Computed values

crystal  space group  functional  result
Au1 Pt1 Sr2  Amm2  PET-OMat-S (machine-learned potential)  cell volume V (Z = 2) 228.0 Å³; volume per atom 28.50 Å³
santarosaite (CuB2O4)  -  r2SCAN+D4  cell volume V (84 atoms) 736.7 Å³
ordered RuGe0.5Si0.5  P2_1  PET-OMat-S (machine-learned potential)  cell volume V 111.6 Å³; number of atoms in the cell 8
C3H6CrN2O6  P21/m  r2SCAN+rVV10  cell volume V 358.1 Å³; number of atoms in the cell 36
YFe4Ni8  I4/mmm  r²SCAN  cell volume V (Z = 2) 317.5 Å³; volume per atom 12.21 Å³
Ag1 Rb1 Se1 Te2  C2/c  MACE-MPA-0 (machine-learned potential)  cell volume V 684.5 Å³; number of formula units Z 4
Cs2SnCl3Br  I4mm  r²SCAN  cell volume V 547.6 Å³; number of atoms in the cell 14
Sc5ZrRh4  P4/mmm  r²SCAN  cell volume V 179.8 Å³; number of formula units Z 1
InB4PSbAs3  P1  r²SCAN  cell volume V 163.7 Å³; number of atoms in the cell 10
MgPb3S3Se  R3m  PBEsol  cell volume V (hexagonal axes, Z = 3) 582.2 Å³
Bi2 Cu3 O6 Y1  C2/m  r²SCAN  cell volume V 397.0 Å³; number of atoms in the cell 24; volume per atom 16.54 Å³
BaCu3As2  C2/m  r²SCAN  cell volume V (24 atoms) 464.9 Å³; volume per atom 19.37 Å³
Hf1 Ir2 Ti1  P4/mmm  LDA  cell volume V 61.39 Å³; number of formula units Z 1
Pd4Pt4SiGe3  I4mm  MACE-MPA-0 (machine-learned potential)  cell volume V 383.3 Å³; number of atoms in the cell 24; volume per atom 15.97 Å³
Cs2NaFe3O6  P21  r²SCAN  cell volume V 808.8 Å³; number of atoms in the cell 48; volume per atom 16.85 Å³
SrLaY2Ru  P4/mmm  r²SCAN  cell volume V 173.2 Å³; number of atoms in the cell 5